Simulation summary

Within DFT-r2SCAN, orthorhombic strontium gallium sulfide [#66] (at T = 300 K) is found to have a median velocity of phonons carrying heat along the worst-conducting direction of 1.8 km s⁻¹ and a median lifetime of the phonons responsible for heat conduction along the hardest heat-flow direction of 16 ps.
rhombohedral BiSbTe3 [#160] (at T = 300 K) was studied in r2SCAN+rVV10, where its median velocity of phonons carrying heat along the worst-conducting direction equals 0.86 km s⁻¹ and its median lifetime of the phonons responsible for heat conduction along the hardest heat-flow direction equals 71 ps.
SrAs2O6 [P63/mcm] (at 600 K) was studied in DFT-r2SCAN, where its median phonon group velocity (heat-carrying modes, κ_max direction) equals 2.9 km s⁻¹ and its median phonon scattering time for heat-carrying modes in the direction of best heat conduction equals 5.4 ps.
Within r2SCAN+rVV10, orthorhombic gold(II) fluoride [#64] (at T = 300 K) is found to have a median velocity of phonons carrying heat along the worst-conducting direction of 0.90 km s⁻¹ and a median lifetime of the phonons responsible for heat conduction along the hardest heat-flow direction of 9.4 ps.
monoclinic Ba5B4O10F2 [#15] (at T = 300 K) was studied in DFT-r2SCAN, where its median group speed of heat-conducting phonon modes equals 2.0 km s⁻¹.
Within r2SCAN+rVV10, triclinic C3H4LiN7O [#2] (at T = 300 K) is found to have a median velocity of phonons carrying heat along the worst-conducting direction of 1.6 km s⁻¹.
Within r2SCAN+rVV10, orthorhombic CoRb2S2 [#72] (at T = 300 K) is found to have a median phonon group velocity (heat-carrying modes, κ_max direction) of 1.4 km s⁻¹ and a median phonon scattering time for heat-carrying modes in the direction of best heat conduction of 6.6 ps.
Within r2SCAN+rVV10, orthorhombic AlInSeS2 [#36] (at T = 600 K) is found to have a median velocity of phonons carrying heat along the worst-conducting direction of 1.5 km s⁻¹ and a median lifetime of the phonons responsible for heat conduction along the hardest heat-flow direction of 33 ps.
Within DFT-r2SCAN, monoclinic Ta2La2O7F2 [#12] (at T = 300 K) is found to have a median phonon group velocity (heat-carrying modes, κ_max direction) of 2.4 km s⁻¹ and a median phonon scattering time for heat-carrying modes in the direction of best heat conduction of 5.8 ps.
orthorhombic HfMnBa2Se5 [#36] (at T = 600 K) was studied in r2SCAN+rVV10, where its median phonon group velocity (heat-carrying modes, κ_max direction) equals 1.4 km s⁻¹ and its median phonon scattering time for heat-carrying modes in the direction of best heat conduction equals 4.1 ps.
Within r2SCAN+U, orthorhombic NiMnO3H [#36] (at T = 600 K) is found to have a median phonon group velocity (heat-carrying modes, κ_max direction) of 3.3 km s⁻¹ and a median phonon scattering time for heat-carrying modes in the direction of best heat conduction of 2.9 ps.
trigonal GaNiAgF6 [#163] (at T = 300 K) was studied in r2SCAN+U, where its median phonon group velocity (heat-carrying modes, κ_max direction) equals 1.5 km s⁻¹ and its median phonon scattering time for heat-carrying modes in the direction of best heat conduction equals 4.1 ps.
Within DFT-r2SCAN, orthorhombic ScYS3 [#62] (at T = 600 K) is found to have a median velocity of phonons carrying heat along the worst-conducting direction of 1.6 km s⁻¹ and a median lifetime of the phonons responsible for heat conduction along the hardest heat-flow direction of 1.3 ps.
Within r2SCAN+rVV10, rucklidgeite (Bi2PbTe4) (at T = 300 K) is found to have a median velocity of phonons carrying heat along the worst-conducting direction of 0.78 km s⁻¹ and a median lifetime of the phonons responsible for heat conduction along the hardest heat-flow direction of 32 ps.
tetragonal LaRbSe4 [#125] (at T = 300 K) was studied in r2SCAN+rVV10, where its median velocity of phonons carrying heat along the worst-conducting direction equals 1.2 km s⁻¹ and its median lifetime of the phonons responsible for heat conduction along the hardest heat-flow direction equals 13 ps.
orthorhombic AgYSrSe2S [#63] (at T = 300 K) was studied in DFT-r2SCAN, where its median phonon group velocity (heat-carrying modes, κ_max direction) equals 1.6 km s⁻¹ and its median phonon scattering time for heat-carrying modes in the direction of best heat conduction equals 5.6 ps.
epsilon-gallium monoselenide (at T = 600 K) was studied in r2SCAN+rVV10, where its median phonon group velocity (heat-carrying modes, κ_max direction) equals 1.9 km s⁻¹ and its median phonon scattering time for heat-carrying modes in the direction of best heat conduction equals 22 ps.
Within r2SCAN+rVV10, GaGeSe [R-3m] (at 300 K) is found to have a median phonon group velocity (heat-carrying modes, κ_max direction) of 1.7 km s⁻¹ and a median phonon scattering time for heat-carrying modes in the direction of best heat conduction of 42 ps.
Within DFT-r2SCAN, orthorhombic Au2BaGeS4 [#20] (at T = 300 K) is found to have a median velocity of phonons carrying heat along the worst-conducting direction of 0.82 km s⁻¹ and a median lifetime of the phonons responsible for heat conduction along the hardest heat-flow direction of 12 ps.
jeppeite (potassium hexatitanate) (at T = 300 K) was studied in DFT-r2SCAN, where its median velocity of phonons carrying heat along the worst-conducting direction equals 2.4 km s⁻¹ and its median lifetime of the phonons responsible for heat conduction along the hardest heat-flow direction equals 8.3 ps.
Within DFT-r2SCAN, orthorhombic TbPS [#62] (at T = 600 K) is found to have a median velocity of phonons carrying heat along the worst-conducting direction of 1.9 km s⁻¹ and a median lifetime of the phonons responsible for heat conduction along the hardest heat-flow direction of 9.4 ps.
rhombohedral InBiSe2 [#160] (at T = 300 K) was studied in r2SCAN+rVV10, where its median phonon group velocity (heat-carrying modes, κ_max direction) equals 1.0 km s⁻¹ and its median phonon scattering time for heat-carrying modes in the direction of best heat conduction equals 8.6 ps.
trigonal Mo3WTe2Se6 [#156] (at T = 300 K) was studied in r2SCAN+rVV10, where its median velocity of phonons carrying heat along the worst-conducting direction equals 1.4 km s⁻¹ and its median lifetime of the phonons responsible for heat conduction along the hardest heat-flow direction equals 150 ps.
Within DFT-r2SCAN, monoclinic copper diarsenate [#15] (at T = 300 K) is found to have a median group speed of heat-conducting phonon modes of 2.3 km s⁻¹.
orthorhombic CuGdBaSe3 [#63] (at T = 300 K) was studied in r2SCAN+rVV10, where its median velocity of phonons carrying heat along the worst-conducting direction equals 1.5 km s⁻¹ and its median lifetime of the phonons responsible for heat conduction along the hardest heat-flow direction equals 20 ps.
α-diarsenic triselenide (at T = 600 K) was studied in r2SCAN+rVV10, where its median velocity of phonons carrying heat along the worst-conducting direction equals 1.0 km s⁻¹ and its median lifetime of the phonons responsible for heat conduction along the hardest heat-flow direction equals 8.4 ps.
Within r2SCAN+rVV10, monoclinic VSe3 [#11] (at T = 300 K) is found to have a median phonon group velocity (heat-carrying modes, κ_max direction) of 1.8 km s⁻¹ and a median phonon scattering time for heat-carrying modes in the direction of best heat conduction of 13 ps.
CrVMoO7 [P-1] (at 300 K) was studied in r2SCAN+U, where its median group speed of heat-conducting phonon modes equals 2.5 km s⁻¹.
Within r2SCAN+U, monoclinic CrNaF4 [#14] (at T = 300 K) is found to have a median velocity of phonons carrying heat along the worst-conducting direction of 1.5 km s⁻¹ and a median lifetime of the phonons responsible for heat conduction along the hardest heat-flow direction of 4.5 ps.
tetragonal In5AgSe4S4 [#111] (at T = 300 K) was studied in r2SCAN+rVV10, where its median phonon group velocity (heat-carrying modes, κ_max direction) equals 1.1 km s⁻¹ and its median phonon scattering time for heat-carrying modes in the direction of best heat conduction equals 11 ps.
monoclinic ScSe2 [#12] (at T = 300 K) was studied in DFT-r2SCAN, where its median phonon group velocity (heat-carrying modes, κ_max direction) equals 1.8 km s⁻¹ and its median phonon scattering time for heat-carrying modes in the direction of best heat conduction equals 11 ps.
tetragonal MnCoSe2 [#115] (at T = 300 K) was studied in r2SCAN+rVV10, where its median velocity of phonons carrying heat along the worst-conducting direction equals 0.99 km s⁻¹ and its median lifetime of the phonons responsible for heat conduction along the hardest heat-flow direction equals 26 ps.